DFT results

[PET-OMAD-S (machine-learned potential)] tetragonal CsS2 in I4/mmm: cell volume V = 200.7 Å³, number of formula units Z = 2, volume per atom = 33.44 Å³
[TM] tetragonal Al4AgNi2Ru in P4/mmm: cell volume V = 104.5 Å³, number of atoms in the cell = 8
[DFT (PBEsol)] cubic FePd in Pm-3m (remark: not the ground state): cell volume V = 26.96 Å³, number of formula units Z = 1
[MACE-MPA-0 (machine-learned potential)] Sr4PdAu3 in Pmm2: cell volume V = 238.1 Å³, number of atoms in the cell = 8, volume per atom = 29.76 Å³
[r2SCAN+SOC] cubic BiSnPd4 in F-43m: cell volume V = 443.9 Å³, number of formula units Z = 4
[r2SCAN+D3] tetragonal Sn2RbBr5 in I4/mcm: cell volume V (32 atoms) = 1035 Å³, volume per atom = 32.33 Å³
[r2SCAN meta-GGA] rhombohedral AlRu4Zr3 in R-3m: cell volume V (hexagonal axes, 24 atoms) = 392.2 Å³
[DFT (PBEsol)] rhombohedral ordered Cd0.75Mg0.25Se in R-3m: cell volume V (hexagonal axes) = 523.6 Å³, number of atoms in the cell = 24, volume per atom = 21.82 Å³
[HSE06+D3] orthorhombic ZrCuRbS3 in Cmcm: cell volume V (Z = 4) = 510.0 Å³, volume per atom = 21.25 Å³
[DFT (PBE)] tetragonal ZrBa2Te4 in I4/mmm: cell volume V = 549.4 Å³, number of atoms in the cell = 14
[DFT (PBE)] AlB3N4 in P63mc: cell volume V = 113.2 Å³, number of atoms in the cell = 16
[N12] orthorhombic Re6V5Si in Cmmm: cell volume V = 322.7 Å³, number of formula units Z = 2
[r2SCAN+rVV10] tetragonal IrTa8 in I4/mmm: cell volume V (Z = 2) = 311.6 Å³, volume per atom = 17.31 Å³
[HSE06 hybrid DFT] rhombohedral perovskite lanthanum cobalt oxide: cell volume V (hexagonal axes) = 326.4 Å³, number of formula units Z = 6, volume per atom = 10.88 Å³
[HSE06 hybrid DFT] cubic ordered Zr0.75Ti0.25O2 in P-43m: cell volume V = 129.5 Å³, number of atoms in the cell = 12
[DFT (PBE)] tetragonal Mn2Ga2Ca4O11 in P4/mmm (remark: not the ground state): cell volume V (Z = 1) = 219.4 Å³
[PBE+D3(BJ)] rocksalt calcium sulphide: cell volume V (8 atoms) = 179.6 Å³
[r2SCAN+rVV10] Sr2Bi2O4Se in I4/mmm: cell volume V (Z = 2) = 353.3 Å³
[PET-MAD-S 1.6 (machine-learned potential)] rhombohedral SnCdLi2Br6 in R3: cell volume V (hexagonal axes, Z = 3) = 825.7 Å³
[rVV10] SnGe3Se3Te in Pm: cell volume V (8 atoms) = 220.1 Å³
[DFT-LDA] rhombohedral ZnPtSr2 in R3m: cell volume V (hexagonal axes) = 368.3 Å³, number of formula units Z = 3, volume per atom = 30.69 Å³
[PET-OMAD-S (machine-learned potential)] fluorite-type MgF2 in Fm-3m: cell volume V = 120.1 Å³, number of atoms in the cell = 12
[HSE06 hybrid DFT] tetragonal KBa2Be2BC6O18 in I-42d: cell volume V = 1525 Å³, number of formula units Z = 4
[rev-vdW-DF2] trigonal Ga3InSeS3 in P3m1: cell volume V = 191.0 Å³, number of formula units Z = 1